Calculated properties

formula & experiment & functional & remark & result \\
\hline
junction between AgTaO3 and Ca0.5Ba0.5TiO3 (substrate: Ca0.5Ba0.5TiO3(001)) & - & a dielectric-dependent hybrid + SOC & this method failed a lab check: barrier for electrons & electron barrier from AgTaO3 into Ca0.5Ba0.5TiO3 -0.194 eV \\
In0.125Ga0.875Sb/In0.3125Ga0.6875Sb on GaSb(001) & - & HSE06 + SOC & - & electron barrier from In0.125Ga0.875Sb into In0.3125Ga0.6875Sb -0.0282 eV; hole barrier from In0.125Ga0.875Sb into In0.3125Ga0.6875Sb -0.0733 eV; computed Eg(In0.125Ga0.875Sb) 0.453 eV; computed Eg(In0.3125Ga0.6875Sb) 0.351 eV \\
junction between β-Al1.25In0.25Ga0.5O3 and β-Ga2O3 (substrate: β-Al0.75In0.25GaO3(001)) & - & a dielectric-dependent hybrid + SOC & - & electron barrier from β-Al1.25In0.25Ga0.5O3 into β-Ga2O3 -0.650 eV; computed Eg(β-Al1.25In0.25Ga0.5O3) 5.922 eV; computed Eg(β-Ga2O3) 5.039 eV \\
junction between CdSe and MgTe0.5625S0.4375 (substrate: GaSb(001)) & - & HSE06 + SOC & - & electron barrier from CdSe into MgTe0.5625S0.4375 1.50 eV; hole barrier from CdSe into MgTe0.5625S0.4375 0.00929 eV; computed Eg(CdSe) 1.39 eV; computed Eg(MgS0.4375Te0.5625) 2.89 eV \\
junction between InSb0.9375P0.0625 and Mg0.4375Cd0.5625Te (substrate: MgTe(110)) & - & HSE06 + SOC & this method failed a lab check: barrier for electrons & electron barrier from InSb0.9375P0.0625 into Mg0.4375Cd0.5625Te 0.862 eV \\
InAs0.6875P0.3125/In0.8125Ga0.1875As on InAs0.6875P0.3125(110) & - & HSE06 + SOC & - & electron barrier from InAs0.6875P0.3125 into In0.8125Ga0.1875As -0.128 eV; hole barrier from InAs0.6875P0.3125 into In0.8125Ga0.1875As -0.120 eV; computed Eg(InAs0.6875P0.3125) 0.606 eV; computed Eg(In0.8125Ga0.1875As) 0.358 eV \\
Ge/In0.1875Ga0.8125As0.0625P0.9375 on Ge(110) & - & HSE06 + SOC & this method failed a lab check: barrier for electrons & electron barrier from Ge into In0.1875Ga0.8125As0.0625P0.9375 0.225 eV \\
junction between InAs and In0.9375Al0.0625As0.8125P0.1875 (substrate: InAs(110)) & - & HSE06 + SOC & - & electron barrier from InAs into In0.9375Al0.0625As0.8125P0.1875 0.106 eV; hole barrier from InAs into In0.9375Al0.0625As0.8125P0.1875 0.0718 eV; computed Eg(InAs) 0.300 eV; computed Eg(In0.9375Al0.0625As0.8125P0.1875) 0.477 eV \\
junction between AlSb and Ga0.375In0.625As (substrate: InAs(001)) & - & HSE06 + SOC & - & electron barrier from AlSb into Ga0.375In0.625As -1.318 eV; hole barrier from AlSb into Ga0.375In0.625As 0.096 eV; computed Eg(AlSb) 1.419 eV; computed Eg(In0.625Ga0.375As) 0.197 eV \\
In0.5625Al0.4375P/Al0.6875Ga0.3125As on GaAs(001) & - & HSE06 + SOC & - & electron barrier from In0.5625Al0.4375P into Al0.6875Ga0.3125As 0.076 eV; hole barrier from In0.5625Al0.4375P into Al0.6875Ga0.3125As -0.325 eV; computed Eg(In0.5625Al0.4375P) 2.203 eV; computed Eg(Al0.6875Ga0.3125As) 1.954 eV \\
junction between LaYO3 and Pb0.5Ba0.5HfO3 (substrate: LaYO3(001)) & - & a dielectric-dependent hybrid + SOC & this method failed a lab check: barrier for electrons & electron barrier from LaYO3 into Pb0.5Ba0.5HfO3 -2.128 eV \\
Ge/Si0.0625Ge0.8125Sn0.125 on Ge(001) & - & HSE06 + SOC & - & electron barrier from Ge into Si0.0625Ge0.8125Sn0.125 -0.037 eV; hole barrier from Ge into Si0.0625Ge0.8125Sn0.125 -0.193 eV; computed Eg(Ge) 0.716 eV; computed Eg(Si0.0625Ge0.8125Sn0.125) 0.486 eV \\
junction between Ge and Si (substrate: Si0.5Ge0.5(110)) & the interface of Si with Ge: conduction band offset 0.222 eV (in size, 298 K, n-Ge on p-Si heterojunction, capacitance-voltage), valence band offset 0.74 eV (in size, Ge grown on Si, not strain-free) & HSE06 + SOC & - & electron barrier from Ge into Si -0.392 eV; hole barrier from Ge into Si 0.819 eV; computed Eg(Ge) 0.548 eV; computed Eg(Si) 0.975 eV \\
junction between Y0.5La0.5LuO3 and LaIn0.25Sc0.75O3 (substrate: LaIn0.25Sc0.75O3(001)) & - & a dielectric-dependent hybrid + SOC & this method failed a lab check: barrier for electrons & electron barrier from Y0.5La0.5LuO3 into LaIn0.25Sc0.75O3 -0.485 eV \\
junction between In0.125Al0.25Ga0.625Sb and AlSb0.875As0.125 (substrate: GaSb(001)) & - & HSE06 + SOC & - & electron barrier from In0.125Al0.25Ga0.625Sb into AlSb0.875As0.125 0.243 eV; hole barrier from In0.125Al0.25Ga0.625Sb into AlSb0.875As0.125 0.444 eV; computed Eg(In0.125Al0.25Ga0.625Sb) 0.821 eV; computed Eg(AlAs0.125Sb0.875) 1.51 eV \\
junction between Ga0.875In0.125Sb and AlSb (substrate: Ga0.875In0.125Sb(110)) & - & HSE06 + SOC & - & electron barrier from Ga0.875In0.125Sb into AlSb 0.644 eV; hole barrier from Ga0.875In0.125Sb into AlSb 0.478 eV; computed Eg(In0.125Ga0.875Sb) 0.416 eV; computed Eg(AlSb) 1.54 eV \\